Simulation summary

rMS-RPBEl gives zirconium copper gallium carbide (Zr4CuGaC2) (space group P-6m2) a calculated band gap of 0.00 eV.
hybrid DFT (HSE06) gives lithium magnesium iridium oxide (Li3Mg2IrO6) (space group C2/m) a calculated band gap of 1.57 eV.
HSEsol+SOC predicts that rubidium potassium gold arsenide (RbKAuAs) (space group Ama2) has a calculated band gap of 1.42 eV.
DFT (r2SCAN) gives SrZn6Ga4 (space group P-6m2) a calculated band gap of 0.00 eV.